{"compound": "La2CoCu", "space_group": "P4/mmm", "method": "r2SCAN", "3d-projected electron count per Cu site in the occupied bands": 9.7, "occupied Cu 3d band center relative to the Fermi level [eV]": -3.08}
{"compound": "Cl1 Cs2 I5 U1", "space_group": "I4mm", "method": "r²SCAN+U", "5p-projected electron count per Cs site in the occupied bands": 6.0, "band center ε_5p − E_VBM of occupied Cs states [eV]": -7.56, "6d-projected electron count per U site in the occupied bands": 2.4, "5f-projected electron count per U site in the occupied bands": 2.8, "band center ε_5f − E_VBM of occupied U states [eV]": -0.63, "5p-projected electron count per I site in the occupied bands": 5.4}
{"compound": "Ca3Mg2Pd4", "space_group": "C2/m", "method": "r2SCAN", "4d-projected electron count per Pd site in the occupied bands": 9.7, "occupied Pd 4d band center relative to the Fermi level [eV]": -2.96}
{"compound": "Hf1 Np1 O6 Sr2", "space_group": "C2/m", "method": "r²SCAN+U", "2p-projected electron count per O site in the occupied bands": 5.0, "band center ε_2p − E_VBM of occupied O states [eV]": -3.19}
{"compound": "Ga1 Ho1 Pd1", "space_group": "Pnma", "method": "r2SCAN", "5d-projected electron count per Ho site in the occupied bands": 2.0, "occupied Ho 5d band center relative to the Fermi level [eV]": -2.57, "4d-projected electron count per Pd site in the occupied bands": 9.2, "occupied Pd 4d band center relative to the Fermi level [eV]": -3.62, "4s-projected electron count per Ga site in the occupied bands": 1.2, "occupied Ga 4s band center relative to the Fermi level [eV]": -6.67}
{"compound": "F2 O1 Sb2 Sr2 Ti2", "space_group": "I4/mmm", "method": "r2SCAN", "2p-projected electron count per O site in the occupied bands": 4.9, "occupied O 2p band center relative to the Fermi level [eV]": -6.12, "2p-projected electron count per F site in the occupied bands": 5.8, "occupied F 2p band center relative to the Fermi level [eV]": -6.79}
{"compound": "Ba2AgZn3Sn4", "space_group": "P-4m2", "method": "r2SCAN", "5p-projected electron count per Ba site in the occupied bands": 6.0, "occupied Ba 5p band center relative to the Fermi level [eV]": -13.73, "4d-projected electron count per Ag site in the occupied bands": 9.8, "occupied Ag 4d band center relative to the Fermi level [eV]": -4.96, "3d-projected electron count per Zn site in the occupied bands": 10, "occupied Zn 3d band center relative to the Fermi level [eV]": -7.50}
{"compound": "Li2BaGeTeS3", "space_group": "Cm", "method": "r²SCAN+rVV10", "5p-projected electron count per Ba site in the occupied bands": 6.0, "band center ε_5p − E_VBM of occupied Ba states [eV]": -12.33, "4s-projected electron count per Ge site in the occupied bands": 1.2, "band center ε_4s − E_VBM of occupied Ge states [eV]": -9.71, "4p-projected electron count per Ge site in the occupied bands": 2.3, "5s-projected electron count per Te site in the occupied bands": 1.8}